Computed values

When Sb2Te2S in R-3m is calculated with vdW-DF3-opt2, the total magnetic moment per formula unit is 0.00 μB.
When GdScS3 in Pnma is calculated with r2SCAN+rVV10 (remark: in its own antiferromagnetic order), the magnetic moment per formula unit is 0.00 μB.
When lanthanum cobalt nitride (LaCoN2) in P4/nmm is calculated with DFT (r2SCAN), the net moment is 0.00 μB per formula unit.
We ran hybrid DFT (HSE06) on the Co-Pd compound CoPd5 in P-62m and found that its magnetic moment is 4.04 μB per formula unit.
We ran DFT (r2SCAN) on strontium nickel tin phosphide (SrNi5SnP2) in Cmcm and found that its net moment is 0.00 μB/formula unit.
We ran hybrid DFT (HSE06) on lutetium silver copper sulfide (LuAgCu4S4) in Pc and found that its total magnetic moment per formula unit is 0.00 μB.
When the Ni-Pt compound NiPt in R-3m is calculated with DFT (PBEsol), the total spin moment per formula unit is 0.98 μB.
We ran DFT (r2SCAN) on thallium nickel aluminum bromide (TlNiAlBr6) in P-1 (remark: the magnetic order is undecided) and found that its net moment is 2.00 μB/formula unit.
When Heusler FeCo2Si is calculated with DFT (r2SCAN), the net moment per formula unit is 6.00 μB.
When the Cr-Al compound Cr2Al in P-3m1 is calculated with DFT (r2SCAN), the magnetic moment per formula unit is 0.00 μB.
We ran PBE+U on lithium cobalt manganese fluoride (LiCoMnF6) in P321 (remark: another spin order may be lower) and found that its net moment per formula unit is 1.00 μB.
When zirconium titanium nitride (Zr3TiN4) in C2/m is calculated with DFT (r2SCAN), the magnetic moment is 0.00 μB per formula unit.
We ran DFT (PBEsol) on the V-Ru-Co-Ga compound VRuCoGa in F-43m (remark: other calculations of this phase find no net moment) and found that its magnetic moment is 0.96 μB/formula unit.
When lithium platinum hydride (LiPtH) in P-6m2 is calculated with DFT (r2SCAN), the magnetic moment per formula unit is 0.00 μB.
We ran DFT (r2SCAN) on hafnium tin oxide (Hf2SnO5) in P-1 and found that its magnetic moment is 0.00 μB/formula unit.
We ran DFT (r2SCAN) on the Y-Ni-Ga compound YNiGa in Pnma and found that its total spin moment per formula unit is 0.00 μB.
When francium nickel vanadium sulfide (Fr2NiVS4) in Fddd is calculated with r2SCAN+rVV10, the magnetic moment is 0.00 μB per formula unit.
We ran r2SCAN+U on KLaMnWO6 in P21 and found that its total magnetic moment is 0.00 μB/formula unit.
We ran r2SCAN+rVV10 on Cu2CoGeAs3 in Imm2 and found that its total magnetic moment is 0.00 μB/formula unit.
When iron palladium arsenide (Fe3PdAs4) in Pm is calculated with DFT (r2SCAN), the magnetic moment is 1.93 μB/formula unit.
We ran DFT (PBEsol) on copper titanium oxide (Cu2TiO4) in Fd-3m (remark: another spin order may be lower) and found that its magnetic moment per formula unit is 2.00 μB.
When francium lithium iridium oxide (Fr3LiIrO4) in C2/c is calculated with DFT (r2SCAN), the total spin moment per formula unit is 0.00 μB.
We ran DFT (r2SCAN) on Mo2ReC3 in P-62m and found that its magnetic moment per formula unit is 0.00 μB.
When koechlinite (MoBi2O6) is calculated with r2SCAN+rVV10, the net moment per formula unit is 0.00 μB.